DFT results

Compound, Space group, Case, Method, Result
tetragonal Au5GaBi, "P4/mmm, tetragonal", -, r2SCAN meta-GGA, energy above hull 100 meV/atom; cohesive energy 3.15 eV/atom; states at Fermi level 0.35 per eV per atom; unenhanced Sommerfeld coefficient 5.88 mJ/(mol K²); density 14.8 g/cm³; formation energy with spin-orbit coupling 0.050 eV/atom
rhombohedral Hf3Nb3Sn2, "R32, rhombohedral", -, r2SCAN meta-GGA, energy above hull 71 meV/atom; cohesive energy 5.82 eV/atom; states at Fermi level 1.26 per eV per atom; unenhanced Sommerfeld coefficient 23.76 mJ/(mol K²); density 10.87 g/cm³; formation energy with spin-orbit coupling -0.214 eV/atom
rhombohedral NaAmS2, "R-3m, rhombohedral", -, r2SCAN meta-GGA, energy above hull 0.0 meV/atom; cohesive energy 4.16 eV/atom; states at Fermi level 0.57 per eV per atom; unenhanced Sommerfeld coefficient 5.36 mJ/(mol K²); density 5.79 g/cm³; formation energy with spin-orbit coupling -1.882 eV/atom
NbCuZnIn, Pmmm, -, r2SCAN meta-GGA, energy above hull 81 meV/atom; cohesive energy 3.60 eV/atom; states at Fermi level 0.39 per eV per atom; unenhanced Sommerfeld coefficient 3.68 mJ/(mol K²); density 8.66 g/cm³
orthorhombic HfFeP(100) surface, "Pnma, orthorhombic", 9.3-Å-thick slab, PBEsol+DMFT, electronic heat capacity coefficient γ 6.606 mJ/(mol K²)
Zn5Se4S, P3m1, -, r2SCAN meta-GGA, vibrational entropy (50 K) 45 J/(mol K); vibrational entropy (100 K) 126 J/(mol K); vibrational entropy (200 K) 259 J/(mol K); vibrational entropy (298 K) 350 J/(mol K); vibrational entropy (600 K) 518 J/(mol K); vibrational entropy (1000 K) 645 J/(mol K)
trigonal Ti6Sn2O, "P-3m1, trigonal", -, PBEsol+DMFT, electronic heat capacity coefficient γ 29.052 mJ/(mol K²)
AgNi2VS4, P-42m, +2.4% uniaxial strain along [110], PBEsol+DMFT, electronic heat capacity coefficient γ 60.352 mJ/(mol K²)
hexagonal Cs2NaC6N9, "P63/m, hexagonal", -, r2SCAN meta-GGA, vibrational entropy (50 K) 79 J/(mol K); vibrational entropy (100 K) 191 J/(mol K); vibrational entropy (200 K) 347 J/(mol K); vibrational entropy (298 K) 461 J/(mol K); vibrational entropy (600 K) 697 J/(mol K); vibrational entropy (1000 K) 893 J/(mol K)
Heusler TiNi2In, -, -, PET-OMAD-S (machine-learned potential), lowest optical phonon at the zone centre (negative if imaginary) 123.7 cm⁻¹; mean linear thermal expansion coefficient at 300 K 14.58 10⁻⁶/K; mean Grüneisen parameter at 300 K 2.387; heat capacity at constant pressure at 300 K 97.52 J/(mol K); entropy at 298.15 K 141.36 J/(mol K)
orthorhombic MgInGa2, "Cmcm, orthorhombic", -, r2SCAN meta-GGA, energy above hull 102 meV/atom; cohesive energy 2.46 eV/atom; states at Fermi level 0.36 per eV per atom; unenhanced Sommerfeld coefficient 3.44 mJ/(mol K²); density 5.50 g/cm³
Zr2OSe3, R-3m, element: O, "PET-MAD, harmonic, at constant volume, on a structure that the potential relaxed and DFT didn't", harmonic heat capacity at 298 K by a learned potential 136.8 J/(mol K)
trigonal V2PtS2Se4, "P3m1, trigonal", -, PBEsol+DMFT, electronic heat capacity coefficient γ 56.664 mJ/(mol K²)
tetragonal La2Cu2S5, "P42/m, tetragonal", -, PBEsol+DMFT, electronic heat capacity coefficient γ 8.811 mJ/(mol K²)
rhombohedral Y4P2Te, "R-3m, rhombohedral", -, r2SCAN+rVV10, energy above hull 62 meV/atom; cohesive energy 5.40 eV/atom; states at Fermi level 0.41 per eV per atom; unenhanced Sommerfeld coefficient 6.79 mJ/(mol K²); density 4.86 g/cm³; formation energy with spin-orbit coupling -1.543 eV/atom
PtBiS, P213, -, r2SCAN meta-GGA, lowest optical phonon at the zone centre (negative if imaginary) 58.80 cm⁻¹; mean linear thermal expansion coefficient at 300 K 9.266 10⁻⁶/K; mean Grüneisen parameter at 300 K 1.559; heat capacity at constant pressure at 300 K 73.32 J/(mol K); entropy at 298.15 K 117.87 J/(mol K)
tetragonal MnFe3Rh4, "P4/mmm, tetragonal", -, r2SCAN meta-GGA, energy above hull 0.0 meV/atom; cohesive energy 5.18 eV/atom; states at Fermi level 0.33 per eV per atom; unenhanced Sommerfeld coefficient 6.24 mJ/(mol K²); density 9.66 g/cm³
hexagonal Y10In3Bi3, "P-62m, hexagonal", -, r2SCAN meta-GGA, energy above hull 0.0 meV/atom; cohesive energy 4.19 eV/atom; states at Fermi level 0.42 per eV per atom; unenhanced Sommerfeld coefficient 15.7 mJ/(mol K²); density 6.59 g/cm³; formation energy with spin-orbit coupling -0.724 eV/atom
rhombohedral Sr4Rh9Ga5, "R-3m, rhombohedral", -, r2SCAN meta-GGA, energy above hull 0.0 meV/atom; cohesive energy 4.54 eV/atom; states at Fermi level 0.50 per eV per atom; unenhanced Sommerfeld coefficient 21.1 mJ/(mol K²); density 8.27 g/cm³
tetragonal V2Mn, "I4/mmm, tetragonal", -1% (110) biaxial strain, PBEsol+DMFT, electronic heat capacity coefficient γ 4.047 mJ/(mol K²)
tetragonal Ca2Ge7O16, "P-4b2, tetragonal", -, r2SCAN meta-GGA, vibrational entropy (50 K) 22 J/(mol K); vibrational entropy (100 K) 92 J/(mol K); vibrational entropy (200 K) 265 J/(mol K); vibrational entropy (298 K) 420 J/(mol K); vibrational entropy (600 K) 775 J/(mol K); vibrational entropy (1000 K) 1075 J/(mol K)
WCo7, Fm-3m, -1% biaxial strain in the (001) plane, PBEsol+DMFT, electronic heat capacity coefficient γ 68.296 mJ/(mol K²)
hexagonal Zr3PdNiCuAl3, "P-6, hexagonal", -, PBEsol+DMFT, electronic heat capacity coefficient γ 12.195 mJ/(mol K²)
rhombohedral Gd2CCl, "R-3m, rhombohedral", -, r2SCAN meta-GGA, energy above hull 0.0 meV/atom; cohesive energy 5.52 eV/atom; states at Fermi level 0.24 per eV per atom; unenhanced Sommerfeld coefficient 2.28 mJ/(mol K²); density 7.41 g/cm³